Computed values

We ran r2SCAN shifted to the HSE06 gap on BaTbIO6 (space group P312) and found that its refractive index at long wavelengths is 1.77, its electronic permittivity is 3.15, its refractive index at 589 nm is 1.80, its birefringence at long wavelengths is 0.058, its birefringence at 589 nm is 0.062 and its Abbe number is 43.

We ran Boltzmann equation in r2SCAN on ilmenite-type CdTiO3 and found that its share of the lattice thermal conductivity that is tunnelling between modes at 300 K by the Boltzmann equation in r2SCAN is 6.77 %, its ratio of the best direction's lattice thermal conductivity to the worst's at 300 K by the Boltzmann equation in r2SCAN is 1.16, its lattice thermal conductivity in its worst direction at 300 K by the Boltzmann equation in r2SCAN is 5.59 W/(m K), its mean width of the phonons, as a share of their frequency, at 300 K by the Boltzmann equation in r2SCAN is 2.88 % and its mean lattice thermal conductivity in r2SCAN at 300 K is 6.2 W/(m K).

When intermetallic Ba2PdGa (space group No. 160) is calculated with r2SCAN+rVV10, the absorption of a small sphere in water (400 to 700 nm) is 42 μm²/μm³ and the absorption of a small sphere in water (700 to 1350 nm) is 6.9 μm²/μm³.

We ran r2SCAN+rVV10 on BaHfAs2 (space group R-3m) and found that its formation energy is -1.3 eV per atom.

We ran r2SCAN on intermetallic Tm5NiPb3 (space group No. 193) and found that its states at Fermi level with spin-orbit coupling is 0.71 per eV per atom.

When intermetallic Li2Pt2In (space group No. 166) is calculated with r2SCAN+rVV10, the volume is 15 Å³ per atom.

We ran PBEsol on Zr2SiP3 (space group No. 115) and found that its volume is 16 Å³ per atom.

When Cd5MgS5Te (space group No. 156) is calculated with M08-HX, the calculated band gap is 2.9 eV.

We ran r2SCAN on B8O (space group No. 11) and found that its electrons per atom (filled shells, B 2p) is 2.1, its band centre from the valence band top (filled shells, B 2p) is -4.34 eV, its electrons per atom (filled shells, O 2p) is 4.7 and its band centre from the valence band top (filled shells, O 2p) is -7.08 eV.

We ran WC on BaSrLa4Ca2O10 (space group No. 97) (remark: doubtful: it includes the strain energy of another functional's geometry) and found that its formation energy is -3.2 eV per atom.

We ran r2SCAN on Ca4PdGe (space group C2/c) and found that its colour CIELAB (L*) is 77, its colour CIELAB (a*) is 0.00, its colour CIELAB (b*) is 5 and its colour CIELAB (C*) is 5.

When NaFeCr2O8 (sodium iron chromium oxide) (space group No. 12) is calculated with r2SCAN+U, the electron density of states mass is 8.8 m_e, the effective density of conduction states at 300 K is 6.6e+20 per cm³, the distance to the next conduction band of its spin is 0.06 eV, the hole mass is 2.9 m_e, the hole density of states mass is 3.3 m_e and the effective density of valence states at 300 K is 1.5e+20 per cm³.

We ran r2SCAN on Tl2Sr2NpO6 (thallium strontium neptunium oxide) (space group No. 12) and found that its formation energy is -2.5 eV per atom.

When K2IBr (space group R-3m) is calculated with r2SCAN+rVV10, the mean Bader charge (K) is 0.83 e, the mean Bader charge (I) is -0.82 e and the mean Bader charge (Br) is -0.85 e.

We ran HSE06 on the (10-11) facet of CaZn2N2 (calcium zinc nitride) (space group No. 164) (outermost layer Zn, subsurface N, from the bulk band edges) and found that its surface ionization energy is 3.8 eV.

When ZnAlPSe (space group No. 160) is calculated with PET-OMAD-S (machine-learned potential), the lowest optical phonon at the zone centre (negative if imaginary) is 76.62 cm⁻¹.